With r2SCAN+rVV10, we obtain for KBaAs [P63/mmc] a cell volume V of 199.6 Å³, a number of atoms in the cell of 6 and a volume per atom of 33.27 Å³.